Simulation summary

CsHgAsO4 (No. 11); HSE06 hybrid DFT; theoretical least direct gap 3.28 eV; theoretical band gap with spin-orbit coupling 3.21 eV; theoretical least direct gap with spin-orbit coupling 3.25 eV
Mg2ZnSeS2 (No. 36); HSE06 hybrid DFT; theoretical least direct gap 3.81 eV
Sr6N3HCl2 (P-3m1); r2SCAN meta-GGA; theoretical least direct gap 2.23 eV
Ba3Lu2O5Te (No. 123); HSE06 hybrid DFT; theoretical least direct gap 3.00 eV; theoretical band gap with spin-orbit coupling 2.72 eV; theoretical least direct gap with spin-orbit coupling 2.72 eV
lithium barium uranium selenide (LiBaUSe3) (No. 11); HSE06 hybrid DFT; theoretical least direct gap 0.19 eV
CsLiMnSe2 (I-4m2); HSE06 hybrid DFT; theoretical least direct gap 3.57 eV
bismuth tantalum oxide (Bi7Ta3O18) (No. 12); HSE06 hybrid DFT; theoretical least direct gap 3.68 eV; theoretical band gap with spin-orbit coupling 3.19 eV; theoretical least direct gap with spin-orbit coupling 3.25 eV
indium tin oxide (In4Sn3O12) (No. 2); GW (G0W0@r2SCAN); theoretical least direct gap 3.09 eV; quasiparticle weight at valence top 0.76; quasiparticle weight at conduction bottom 0.83; theoretical band gap with spin-orbit coupling 3.06 eV; theoretical least direct gap with spin-orbit coupling 3.10 eV; vs experimental value: In4Sn3O12 (R-3): optical gap = 3.5 eV (rough estimate from transmission spectrum, degenerate n-type sputtered film, optical transmission)
beryllium zinc phosphide (BeZn2P2) (No. 137); r2SCAN meta-GGA; theoretical least direct gap 1.00 eV
C3H9Cl2CuNO2 (No. 14); HSE06 hybrid DFT; theoretical least direct gap 3.45 eV
C4H10Cl2N6O4Zn (No. 14); HSE06 hybrid DFT; theoretical least direct gap 6.27 eV; theoretical band gap with spin-orbit coupling 6.11 eV
cesium calcium niobium oxide (Cs2CaNb2O7) (No. 139); HSE06 hybrid DFT; theoretical least direct gap 3.57 eV; theoretical band gap with spin-orbit coupling 2.89 eV